{"formula": "antiperovskite NSbSr₃", "xc": "LDA", "unit-cell volume [Å³]": 131.5, "number of formula units Z": 1, "volume per atom [Å³]": 26.30}
{"formula": "Al₂AsIn₃P₄", "sg": "R3m", "xc": "r²SCAN", "unit-cell volume (hexagonal axes) [Å³]": 722.5, "number of formula units Z": 3, "volume per atom [Å³]": 24.08}
{"formula": "ordered Hf₀.₅Zr₀.₅O₂", "sg": "I4₁/a", "xc": "GGA-PBEsol", "cell volume (24 atoms) [Å³]": 263.8}
{"formula": "O₅STe", "sg": "P-1", "xc": "r²SCAN+rVV10", "volume of the conventional unit cell (Z = 8) [Å³]": 747.0}
{"formula": "Pd-Pt compound Pd₅Pt₃", "sg": "I4/mmm", "xc": "PET-OMat-S (machine-learned potential)", "cell volume [Å³]": 245.5, "number of formula units Z": 2}
{"formula": "magnesium gallium germanide Mg₆GaGe₂", "sg": "Immm", "xc": "r²SCAN", "volume of the unit cell (18 atoms) [Å³]": 390.8, "volume per atom [Å³]": 21.71}
{"formula": "Al₂AsP", "sg": "P-4m2", "xc": "PBE+D3(BJ)", "unit cell volume [Å³]": 85.99, "number of formula units Z": 1}
{"formula": "cubic potassium hexabromopalladate(IV)", "xc": "GGA-PBE", "cell volume V (36 atoms) [Å³]": 1165}